Calculated properties

Au$_2$AlGaS$_4$ [I$\bar{4}$] by EV93 → m$_e$* 0.17 m0